At the DFT (r2SCAN) level, BaInPbH [P3m1] shows a cell volume V (4 atoms) of 110.9 Å³. At the DFT (r2SCAN) level, W6Ge [P2_1/m, no. 11] shows a cell volume V (Z = 2) of 223.0 Å³. At the DFT-PBE level, Bi2O3 [P-3m1] shows a cell volume V of 79.02 Å³ and a number of atoms in the cell of 5. According to r2SCAN+rVV10, Pd2I5Br [Fdd2, no. 43] has a cell volume V of 1953 Å³, a number of formula units Z of 8 and a volume per atom of 30.52 Å³. According to r2SCANh, AgBi2O2Br3 [Imm2, no. 44] has a cell volume V (Z = 2) of 365.1 Å³. At the DFT (r2SCAN) level, Co2Cr3MoO8 [R-3m, no. 166] shows a cell volume V (hexagonal axes) of 444.8 Å³ and a number of atoms in the cell of 42. At the PET-OMat-S (machine-learned potential) level, CoPd3 [Cmmm] shows a cell volume V of 115.2 Å³ and a number of atoms in the cell of 8. According to DFT (r2SCAN), LaAuIn2 [I4/mmm, no. 139] has a cell volume V of 409.1 Å³ and a number of atoms in the cell of 16. At the DFT (r2SCAN) level, Mg4P6N12Te [P63mc] shows a cell volume V (Z = 2) of 650.9 Å³ and a volume per atom of 14.15 Å³. At the DFT-PBEsol level, Al3VO6 [Cm] shows a cell volume V of 183.5 Å³ and a number of atoms in the cell of 20. At the DFT (r2SCAN) level, BeSiN2 (beryllium silicon nitride) [Pmc2_1, no. 26] shows a cell volume V (Z = 2) of 66.40 Å³. At the PET-OMAD-S (machine-learned potential) level, Pb2Hg2SeTe3 [Cm, no. 8] shows a cell volume V of 541.6 Å³, a number of atoms in the cell of 16 and a volume per atom of 33.85 Å³. According to DFT-PBEsol, BaCd2PSb [P3m1, no. 156] has a cell volume V of 141.4 Å³ and a number of atoms in the cell of 5. According to DFT (r2SCAN), Ce3SnO8 [C2/m, no. 12] has a cell volume V (Z = 2) of 308.2 Å³ and a volume per atom of 12.84 Å³. At the DFT (r2SCAN) level, rocksalt scandium monocarbide shows a cell volume V of 102.4 Å³ and a number of atoms in the cell of 8. At the DFT (r2SCAN) level, AgCd4P11 [F-43m] shows a cell volume V (Z = 4) of 1427 Å³. At the PET-OMat-S (machine-learned potential) level, Mg2Be3STe4 [R3m, no. 160] shows a cell volume V (hexagonal axes, Z = 3) of 758.5 Å³ and a volume per atom of 25.28 Å³. At the DFT (r2SCAN) level, CdSiO3 (cadmium metasilicate) [C2/m, no. 12] shows a cell volume V (Z = 4) of 214.5 Å³. According to DFT-PBEsol, Os2B3 [P6_3/mmc, no. 194] has a cell volume V (10 atoms) of 94.70 Å³. According to DFT (r2SCAN), eta-Ti3N2 [R-3m] has a cell volume V (hexagonal axes) of 167.2 Å³ and a number of formula units Z of 3. According to PET-OMat-S+D3(BJ) (machine-learned potential), InGaSbP [Cm, no. 8] has a cell volume V of 645.6 Å³ and a number of formula units Z of 6. At the PET-OMat-S (machine-learned potential) level, Nb4Pt3Rh [Pmmm, no. 47] shows a cell volume V of 130.9 Å³, a number of atoms in the cell of 8 and a volume per atom of 16.37 Å³. At the DFT (r2SCAN) level, Y2Pt2GaSn2 [P1] shows a cell volume V of 148.2 Å³, a number of atoms in the cell of 7 and a volume per atom of 21.18 Å³. At the DFT (r2SCAN) level, La2Zr2O7 [C2/m] shows a cell volume V (Z = 2) of 400.5 Å³ and a volume per atom of 18.21 Å³. At the DFT (r2SCAN) level, WNiB2 [Amm2] shows a cell volume V of 74.32 Å³ and a number of formula units Z of 2. According to DFT (r2SCAN), MgNb2Ru3 [P4/mmm] has a cell volume V (6 atoms) of 93.90 Å³ and a volume per atom of 15.65 Å³. According to WC, Zn5STe4 [I-4, no. 82] has a cell volume V of 533.5 Å³ and a number of formula units Z of 2. According to DFT (r2SCAN), LaFePdSb2 [P2_1/m, no. 11] has a cell volume V (10 atoms) of 223.0 Å³ and a volume per atom of 22.30 Å³. At the DFT (r2SCAN) level, GaGeO3 [P-31m, no. 162] shows a cell volume V (10 atoms) of 124.3 Å³. According to DFT (r2SCAN), LaY3Co [Pm-3m, no. 221] has a cell volume V (Z = 1) of 152.8 Å³ and a volume per atom of 30.57 Å³. At the DFT (LDA) level, BaTm2CuO5 [Pnma, no. 62] shows a cell volume V (Z = 4) of 449.3 Å³ and a volume per atom of 12.48 Å³. According to DFT (r2SCAN), Sr2Mg2SiGe [Pmc2_1, no. 26] has a cell volume V of 306.3 Å³ and a number of formula units Z of 2.